Calculated properties

InBiTe2 in R-3m, #166 by GGA-PBEsol => shear modulus (Hill average) 22.82 GPa, Young's modulus (Hill average) 56.96 GPa, elastic constant C11 70.25 GPa, elastic constant C12 17.66 GPa, elastic constant C13 29.09 GPa, elastic constant C33 48.42 GPa
Mg2CdHgTe4 in P3m1 by PET-OMAD-S (machine-learned potential) => shear modulus (Hill average) 11.50 GPa, Young's modulus (Hill average) 31.30 GPa, elastic constant C11 54.27 GPa, elastic constant C12 32.91 GPa, elastic constant C13 25.68 GPa, elastic constant C33 61.25 GPa
WMn2Zn in P4/mmm by PET-OMat-S (machine-learned potential) => shear modulus (Hill average) 78.37 GPa, Young's modulus (Hill average) 191.4 GPa, elastic constant C11 170.9 GPa, elastic constant C12 78.37 GPa, elastic constant C13 77.94 GPa, elastic constant C33 226.2 GPa
Ir2SnPb3 in Pn-3m by GGA-PBEsol => shear modulus (Hill average) 29.39 GPa, Young's modulus (Hill average) 80.76 GPa, highest zone-centre vibration of the computed cell 138.8 cm⁻¹, energy of mixing from IrSn2 and IrPb2 in the Fm-3m structure 20.89 meV/atom, Poisson's ratio (Hill average) 0.374, longitudinal speed of sound in a polycrystal 3.305 km/s
Lu3Ru2Zn4 in C2/m, #12, in the unit cell of La3Ru2Zn4 by PET-OMat-S (machine-learned potential) => shear modulus (Hill average) 14.02 GPa, Young's modulus (Hill average) 34.60 GPa, Poisson's ratio (Hill average) 0.234, longitudinal speed of sound in a polycrystal 2.219 km/s, transverse speed of sound in a polycrystal 1.309 km/s, elastic Debye temperature 153.4 K
BaCd2O3 in P-3m1, #164 by PET-OMAD-S (machine-learned potential) => shear modulus (Hill average) 37.35 GPa, Young's modulus (Hill average) 100.9 GPa, elastic constant C11 169.6 GPa, elastic constant C12 98.71 GPa, elastic constant C13 79.32 GPa, elastic constant C33 160.5 GPa
SrNi2Si in R-3m by PET-OMat-S (machine-learned potential) => shear modulus (Hill average) 32.39 GPa, Young's modulus (Hill average) 85.03 GPa, elastic constant C11 175.9 GPa, elastic constant C12 71.83 GPa, elastic constant C13 26.44 GPa, elastic constant C33 111.8 GPa
NbS2H in R3m by r2SCAN+D3(BJ) => shear modulus (Hill average) 38.44 GPa, Young's modulus (Hill average) 95.11 GPa, elastic constant C11 242.6 GPa, elastic constant C12 75.16 GPa, elastic constant C13 9.66 GPa, elastic constant C33 48.31 GPa
CsRbPtBi2 in Cmcm, #63 by PET-OMat-S (machine-learned potential) => shear modulus (Hill average) 5.99 GPa, Young's modulus (Hill average) 15.70 GPa, highest zone-centre vibration of the computed cell 171.2 cm⁻¹, Poisson's ratio (Hill average) 0.311, longitudinal speed of sound in a polycrystal 1.808 km/s, transverse speed of sound in a polycrystal 0.947 km/s
Sn2GeTeSe3 in P1, #1, ordering with P1 symmetry, 46% of pairs unlike by PET-OMat-S (machine-learned potential) => shear modulus (Hill average) 10.64 GPa, Young's modulus (Hill average) 28.19 GPa, highest zone-centre vibration of the computed cell 185.1 cm⁻¹, energy relative to the Cm order -4.705 meV/atom, Poisson's ratio (Hill average) 0.324, longitudinal speed of sound in a polycrystal 2.696 km/s
In4PAs3 in I-42m by GGA-PBEsol => shear modulus (Hill average) 27.81 GPa, Young's modulus (Hill average) 71.96 GPa, elastic constant C11 82.32 GPa, elastic constant C12 46.12 GPa, elastic constant C13 46.13 GPa, elastic constant C33 81.92 GPa
Mg2Cd2SeTe3 in Fmm2, #42 by PET-OMAD-S (machine-learned potential) => shear modulus (Hill average) 11.30 GPa, Young's modulus (Hill average) 30.93 GPa, Poisson's ratio (Hill average) 0.368, longitudinal speed of sound in a polycrystal 3.370 km/s, transverse speed of sound in a polycrystal 1.540 km/s, elastic Debye temperature 162.7 K
Y5LuN6 in C2/m, #12 by GGA-PBEsol => shear modulus (Hill average) 132.3 GPa, Young's modulus (Hill average) 316.5 GPa, Poisson's ratio (Hill average) 0.196, longitudinal speed of sound in a polycrystal 7.118 km/s, transverse speed of sound in a polycrystal 4.378 km/s, elastic Debye temperature 595.4 K
Y2Mn2Ga in Cmmm, #65 by MACE-MPA-0 (machine-learned potential) => shear modulus (Hill average) 16.45 GPa, Young's modulus (Hill average) 45.28 GPa, Poisson's ratio (Hill average) 0.376, longitudinal speed of sound in a polycrystal 3.766 km/s, transverse speed of sound in a polycrystal 1.678 km/s, elastic Debye temperature 206.6 K
Au5Al in P-62m, #189 by MACE-MPA-0 (machine-learned potential) => shear modulus (Hill average) 14.29 GPa, Young's modulus (Hill average) 41.40 GPa, elastic constant C11 143.1 GPa, elastic constant C12 121.1 GPa, elastic constant C13 125.7 GPa, elastic constant C33 180.6 GPa
CsInS2 in I-4m2 by GGA-PBEsol => shear modulus (Hill average) 18.99 GPa, Young's modulus (Hill average) 48.19 GPa, elastic constant C11 76.60 GPa, elastic constant C12 8.41 GPa, elastic constant C13 21.72 GPa
BaBi in P-6m2 by LDA => shear modulus (Hill average) 14.38 GPa, Young's modulus (Hill average) 37.38 GPa, elastic constant C11 48.49 GPa, elastic constant C12 30.66 GPa, elastic constant C13 15.90 GPa, elastic constant C33 58.28 GPa
AlGaO2 in Imm2, #44 by MACE-MPA-0 (machine-learned potential) => shear modulus (Hill average) 48.93 GPa, Young's modulus (Hill average) 128.9 GPa, Poisson's ratio (Hill average) 0.317, longitudinal speed of sound in a polycrystal 6.728 km/s, transverse speed of sound in a polycrystal 3.482 km/s, elastic Debye temperature 490.5 K
MgBi2O6 in P-31m, #162 by SevenNet-0 (machine-learned potential) => shear modulus (Hill average) 40.50 GPa, Young's modulus (Hill average) 105.2 GPa, elastic constant C11 179.4 GPa, elastic constant C12 90.99 GPa, elastic constant C13 49.12 GPa, elastic constant C33 101.1 GPa
GaAl4As5 in I-4m2, #119 by GFN1-xTB (tight binding) => shear modulus (Hill average) 28.19 GPa, Young's modulus (Hill average) 73.83 GPa, Poisson's ratio (Hill average) 0.309, Vickers hardness (empirical estimate) 4.257 GPa, longitudinal speed of sound in a polycrystal 4.964 km/s, transverse speed of sound in a polycrystal 2.609 km/s
Ga4Ge2TeSe in I-4 by GGA-PBEsol => shear modulus (Hill average) 30.95 GPa, Young's modulus (Hill average) 77.99 GPa, highest zone-centre vibration of the computed cell 287.5 cm⁻¹, energy of mixing from Ga2GeTe and Ga2GeSe in the I-42d structure 7.732 meV/atom, Poisson's ratio (Hill average) 0.260, longitudinal speed of sound in a polycrystal 4.261 km/s
ScCuAl2 in P4/mmm, #123 by PET-OMat-S (machine-learned potential) => shear modulus (Hill average) 51.56 GPa, Young's modulus (Hill average) 130.0 GPa, elastic constant C11 129.4 GPa, elastic constant C12 73.98 GPa, elastic constant C13 70.43 GPa, elastic constant C33 127.7 GPa
Zr2FeSi2 in C2/m, #12 by MACE-MPA-0 (machine-learned potential) => shear modulus (Hill average) 89.66 GPa, Young's modulus (Hill average) 222.8 GPa, Poisson's ratio (Hill average) 0.243, longitudinal speed of sound in a polycrystal 6.576 km/s, transverse speed of sound in a polycrystal 3.833 km/s, elastic Debye temperature 502.1 K
Cu6PbWSe8 in F-43m, #216 by PET-OMAD-S (machine-learned potential) => shear modulus (Hill average) 17.39 GPa, Young's modulus (Hill average) 46.79 GPa, elastic constant C11 65.44 GPa, elastic constant C12 43.05 GPa, elastic constant C44 23.36 GPa, Poisson's ratio (Hill average) 0.346